compound  symmetry  functional  remark  maximum zone-center phonon frequency (no LO-TO splitting) [cm^-1]
SrB$_5$O$_7$F$_3$  Cmc2$_1$  DFT-r2SCAN  without LO-TO splitting  1460
Cd$_2$Sn$_2$S$_3$Se  R$\bar{3}$m  PET-OMAD-S (machine-learned potential)  without LO-TO splitting  236
Ti$_2$Pt intermetallic  I4/mmm  HSE03  without LO-TO splitting  343
CsVS$_2$O$_8$  C2/m  PET-OMat-S (machine-learned potential)  without LO-TO splitting  1199